Task: estimate the r2SCAN+U result for MgNb₄VO₁₂ in P1, triclinic.
Answer: E above hull 98 meV per atom and theoretical density 4.85 g cm⁻³

Task: estimate the r2SCAN+rVV10 result for CdSe in P42/mnm.
Answer: E above hull 48 meV per atom, E_coh 2.69 eV/atom and theoretical density 5.33 g cm⁻³
When CdSe (P63mc) is measured, the cohesive energy is 108.8 kcal/mol. When CdSe (hexagonal, class 6mm, P63mc) is measured, the density is 5.68 g/cm³.

Task: estimate the r2SCAN+rVV10 result for CsRbBrCl in F4̄3m, cubic.
Answer: E above hull 24 meV per atom, E_coh 3.25 eV/atom and theoretical density 4.04 g cm⁻³

Q: What does r2SCAN+rVV10 give for Na₂HgSe₂ in I4/mmm, tetragonal?
A: The E above hull is 38 meV per atom, the E_coh is 2.53 eV/atom, the theoretical density is 4.68 g cm⁻³ and the SOC-corrected formation energy is -0.853 eV/atom.